crystal & space group & system & method & remark & result \\
\hline
YSeO$_3$F & No. 11 & -0.75% strain applied along the [100] axis & DFT (PBEsol) & - & lowest Γ-point phonon frequency excluding acoustic modes (imaginary reported as negative) 49.90 cm-1; mean electronic dielectric constant ε$_∞$ 3.038; static refractive index n(0) averaged over directions 1.743 \\
Ca4Ir2Zn3 & C2/m & - & DFT (r2SCAN) & - & ε$_1$ at 633 nm -3.2; ε″(633 nm) 12 \\
AgSnVO5 & C2/c & holes & HSE06 + spin-orbit coupling & The holes are so heavy that they may hop rather than move in bands, which the calculation assumes & peak thermoelectric power factor per relaxation time at 300 K 13 ×10¹⁰ W/(m K² s); peak thermoelectric power factor per relaxation time at 600 K 13 ×10¹⁰ W/(m K² s); peak thermoelectric power factor per relaxation time at 900 K 11 ×10¹⁰ W/(m K² s) \\
ZrTiSb & No. 129 & - & DFT (r2SCAN) & - & Drude plasma energy ħΩ_p 2.26 eV; root mean square (RMS) electron velocity on the Fermi surface 2.78 ×10⁵ m/s; λ × ρ$_0$ 30.4 ×10⁻¹⁶ Ω m²; minimum plasma frequency 2.16 eV; highest plasma frequency ω$_p$ in any direction 2.30 eV; ρλ along the most favorable axis 28.7 ×10⁻¹⁶ Ω m² \\
Ti$_4$Pt$_4$In$_2$BiSb & No. 82 & +1.5% strain applied along the [110] axis & DFT (PBEsol) & without LO-TO splitting & ω$_{max}$(Γ) 256 cm-1 \\
Ir3Ge & I4/mcm & - & MS1 & - & electronic DOS in a window of about ±0.4 eV centered on the Fermi energy 0.569 states/eV per atom \\
Ti3Ni2Pd2Sb4 & Pm & - & DFT (r2SCAN) & - & 3d orbital population per Ti atom (occupied states) 2.9; band center ε_3d − E$_F$ of occupied Ti states -2.00 eV; 3d orbital population per Ni atom (occupied states) 8.9; band center ε_3d − E$_F$ of occupied Ni states -2.32 eV; 4d orbital population per Pd atom (occupied states) 9.4; band center ε_4d − E$_F$ of occupied Pd states -3.64 eV \\
La$_2$Sn$_5$ on a SiGe(110) substrate & - & - & DFT (r2SCAN) & - & γ$_{int}$ 0.38 J m-2 \\